compound, space group, method, atomic volume [Å³ per atom]
F1 H1 Yb1, "P4/nmm, tetragonal", r2SCAN, 13